Within r²SCAN+rVV10, La6Ge2I3Br4 (C2/m) is found to have a largest principal value of ω_p of 2.75 eV and a plasma frequency anisotropy ω_p,max/ω_p,mid of 3.2. LiBaGe2 (Pnma) was studied in r²SCAN+rVV10, where its largest principal value of ω_p equals 3.62 eV and its plasma frequency anisotropy ω_p,max/ω_p,mid equals 1.1. Within r²SCAN+rVV10, Ba5CdSb2 (I4/mcm) is found to have a largest principal value of ω_p of 1.79 eV and a plasma frequency anisotropy ω_p,max/ω_p,mid of 1.6. Zr3AuN (I4/mcm) was studied in r²SCAN+rVV10, where its largest principal value of ω_p equals 3.09 eV and its plasma frequency anisotropy ω_p,max/ω_p,mid equals 1.2. Hf3Zr9O4 (R32) was studied in r²SCAN+rVV10, where its largest principal value of ω_p equals 2.17 eV and its plasma frequency anisotropy ω_p,max/ω_p,mid equals 1.6. Within r²SCAN+rVV10, LaVGe3 (P6_3/mmc) is found to have a largest principal value of ω_p of 0.78 eV and a plasma frequency anisotropy ω_p,max/ω_p,mid of 1.0.